| formula | space group | theory | result |
|---|---|---|---|
| post-perovskite CoNaF$_3$ | - | r²SCAN+U | single-axis rms displacement u$_{rms}$ (Na, 0 K) 0.068 Å; single-axis rms displacement u$_{rms}$ (Co, 0 K) 0.042 Å; single-axis rms displacement u$_{rms}$ (F, 0 K) 0.062 Å |
| hexagonal Re$_2$Lu | P6$_3$/mmc | DFT (r2SCAN) | single-axis rms displacement u$_{rms}$ (Lu, 0 K) 0.030 Å; single-axis rms displacement u$_{rms}$ (Re, 0 K) 0.028 Å |